DFT results

Crystal	Symmetry	Case	Theory	Linear thermal expansion at 300 K in dynamics under a universal potential [10⁻⁶/K]
KAgTe$_{2}$ (potassium silver telluride)	P4/nmm, no. 129	temperature: 800	PET-MAD, by classical dynamics at 300 K	38.5